First-principles data

formula & symmetry & case & functional & result \\
\hline
AgAsS₂ & R3̄, No. 148 & - & r2SCAN + spin-orbit coupling & undoped Seebeck coefficient with scattering by density of states (900 K) -326 μV/K \\
CaLaAg3 & Cmcm & - & DFT (r2SCAN) & volume 26 Å³ per atom \\
BaP₃ & C2/m, No. 12 & N_P defect, Wyckoff position 8j (0.08, 0.27, 0.71) & r2SCAN+rVV10 with HSE06 band edges & unpaired electrons (charge +1) 1; unpaired electrons (charge 0) 0.00 \\
CH₇N₇O₄ & P1̄, No. 2 & - & r2SCAN+rVV10 & bulk modulus 20 GPa \\